Computed values

formula & symmetry & theory & remark & phonon-induced electrical resistivity in the c direction at 300 K [uOhm cm] \\
\hline
Y2LaInO & P4/mmm & PBEsol & doubtful & 28.45 \\